{"formula": "Sr2AuZn3", "sg": "Fmmm", "case": "neutral missing Sr atom (next to 4 Au and 8 Zn), 36-site supercell, all Δμ = 0 relative to the elemental phases", "xc": "MACE-MPA-0 (machine-learned potential)", "defect formation energy [eV]": 2.35}
{"formula": "In2PAs", "sg": "P4/mmm", "xc": "GGA-PBEsol", "density of states within about 0.2 eV of the Fermi level [states/eV per atom]": 0.517, "mean Fermi velocity [10⁵ m/s]": 7.049}
{"formula": "glassy ZrSiO (atomic ratio Zr:Si:O = 16.7:16.7:66.7)", "case": "La atom occupying a Zr site, mean over sites, Fermi level at the valence band's top, against double hcp La and ω-Zr", "xc": "r²SCAN", "remark": "the same calculation in HSE06 failed its lab check; a learned potential made the glass", "formation energy (charge 0) [eV]": 2.32, "formation energy (charge -1) [eV]": 3.07}
{"formula": "Sr2V2O7", "sg": "C2/m", "case": "W atom occupying a vanadium lattice site", "xc": "HSE", "transition level above valence band (+1/0) [eV]": 3.59, "transition level below conduction band (+1/0) [eV]": 1.31}
{"formula": "Y2NiIr", "sg": "Amm2", "xc": "r²SCAN", "absorption of a small sphere in water (400 to 700 nm) [μm²/μm³]": 15, "absorption of a small sphere in water (700 to 1350 nm) [μm²/μm³]": 4.0}
{"formula": "GaNbO4", "sg": "C2/m", "case": "+4.5% equibiaxial strain in (010), other strain components zero", "xc": "GGA-PBEsol", "lowest optical phonon at the zone centre (negative if imaginary) [cm⁻¹]": 109.1}
{"formula": "YMgCu2(10-11) surface", "sg": "P63/mmc", "case": "terminated by half a layer of Mg over Y", "xc": "r²SCAN", "outer atoms move out from slab middle (Mg) [Å]": -0.26}
{"formula": "YRhGe", "sg": "P-62m", "xc": "r²SCAN", "mean interband ε2 from 800 to 2500 nm": 25}